Computed values

SevenNet-l3i5 (machine-learned potential) gives AlGa2N2P (space group Imm2) a compression modulus of 91 GPa.
DFT (r2SCAN) gives orthorhombic CsFeMoO₅ (space group Pnma) a compression modulus of 23 GPa.